DFT results

Crystal & Symmetry & Case & Method & Number of unpaired spins in the +1 charge state (4f electrons not counted) & Number of unpaired spins in the 0 charge state (4f electrons not counted) & Number of unpaired spins in the -1 charge state (4f electrons not counted) \\
\hline
Tb$_3$CuSnS$_7$ & P6$_3$, #173 & antisite Sn on the Tb sublattice & r2SCAN with HSE06 band edges & 0.00 & 1 & 0.00 \\